Computed values

| compound | space group | case | method | lattice thermal conductivity in its best direction at 300 K by the Boltzmann equation in HSE06 [W/(m K)] | mean lattice thermal conductivity with one isotope of each element at 300 K by the Boltzmann equation in HSE06 [W/(m K)] | share of the heat-carrying phonons' scattering that is by four-phonon collisions at 300 K by the Boltzmann equation in HSE06 [%] | free path beyond which half of the heat is carried at 300 K by the Boltzmann equation in HSE06 [nm] | lattice thermal conductivity along a at 300 K by the Boltzmann equation in HSE06 [W/(m K)] | lattice thermal conductivity along b at 300 K by the Boltzmann equation in HSE06 [W/(m K)] |
|---|---|---|---|---|---|---|---|---|---|
| MoLu₂O₆ | C2/c, No. 15 | temperature: 300 | HSE | 2.86 | 2.40 | 7.0 | 22.0 | 2.26 | 2.10 |